DFT results

rhombohedral K4La3BiO8 (No. 166) by r²SCAN shifted to the HSE06 gap -> RI (long-wavelength limit) 1.96, optical dielectric constant 3.84, index of refraction at 589 nm 2.01, long-wavelength birefringence 0.124, birefringence (λ = 589 nm) 0.136, Abbe's number 25
orthorhombic Ca2HfO4 (No. 55), (100) slab, 14.2 Å film by DFT (LDA) (remark: doubtful: it includes the strain energy of another functional's geometry) -> specific surface energy 1.58 J/m2
TmMoO4 (C2/c) by r²SCAN+U shifted to the HSE06 gap (remark: 4f levels left out) -> theoretical optical absorption onset relative to E_g 0.74 eV, photon energy hν at the 10 per micron onset of direct absorption 3.98 eV, linear absorption coefficient (direct transitions, 589 nm) 0.59 per μm, photovoltaic efficiency limit of a 0.5 μm film from direct optical transitions 9.8 %
Cs2Fe(SO4)2·6H2O (P21/c) by r²SCAN+U -> B_0 26 GPa
monoclinic LaAgSe2 (No. 14) by r²SCAN+rVV10 -> Ag–Se nearest-neighbor distance 2.60 Å, La–Se nearest-neighbor distance 3.03 Å
V2AlC MAX phase (P63/mmc) by vdW-DF2 (remark: without LO-TO splitting) -> ω_max(Γ) 635 cm⁻¹
hexagonal Zr5AgSn3 (No. 193), neutral missing Sn atom, 36-atom cell by DFT-HSE06 -> density of states N(E) averaged over approximately E_F ± 0.4 eV 0.536 states/eV per atom
NiAl(110)/cubic C(110) stack by r²SCAN+rVV10 -> shortest nearest-neighbor distance across the interface 2.04 Å
ZrFe3Si2 (C2/m), (201) surface by DFT-r2SCAN -> specific surface energy 2.01 J/m2
triclinic SrSc2(SeO3)4 (No. 2), interstitial Sr by DFT-HSE06 (remark: further charges may be stable) -> trap level E_t − E_v (2+/0) 3.36 eV, trap depth E_c − E_t (2+/0) 2.27 eV
BaS(100)/Ag2BaS2(0001) junction by r²SCAN+rVV10 with HSE06 band edges -> valence band step from Ag2BaS2 to BaS -0.401 eV, conduction band step from Ag2BaS2 to BaS 0.678 eV
orthorhombic In3Ga2NSb4 (No. 44) by TM (remark: doubtful: it includes the strain energy of another functional's geometry) -> heat of formation 0.14 eV/atom
tetragonal MnSb2O4 (No. 135), (110) slab, outermost layer O, subsurface Sb and O, from the bulk band edges by r²SCAN+U -> conduction band minimum below the vacuum level 3.78 eV
tetragonal Sr3CaSe4 (No. 123), holes by r²SCAN with spin–orbit coupling -> (S²σ/τ)_max at T = 300 K 6.1 ×10¹⁰ W/(m K² s), (S²σ/τ)_max at T = 600 K 15 ×10¹⁰ W/(m K² s), (S²σ/τ)_max at T = 900 K 28 ×10¹⁰ W/(m K² s)
triclinic ZnN6 (No. 1), neutral interstitial Ag, 28-atom cell, Zn-rich by DFT-PBEsol (remark: doubtful: it relaxed to a cell whose proportions differ from the given one's by over 8%) -> formation energy E_f 2.82 eV
Hf3Si2 deposited on Si(111), with interfacial B by r²SCAN with HSE06 band edges (remark: this method failed its lab check) -> electron injection barrier 0.40 eV, hole injection barrier 0.72 eV